Calculated properties

tetragonal CoAu5 (P4/mmm) by r2SCAN → total magnetic moment 0.00 μB per formula unit
hexagonal MgZr12TlC6Te4 (P-6) by r2SCAN → total magnetic moment 0.00 μB per formula unit
tetragonal CoNi12Ge3 (P4/mmm) by r2SCAN (remark: the magnetic order is undecided) → total magnetic moment 5.51 μB per formula unit
tetragonal BaCu2O2 (I41/amd) by r2SCAN → total magnetic moment 0.00 μB per formula unit